Computed values

amorphous Sn0.42In0.37Zn0.21O1.605 | r2SCAN+rVV10 (remark: a learned potential made the glass; this method failed its lab check; its conductivities tend to be low) | κAF at 600 K: 0.894 W/(m K)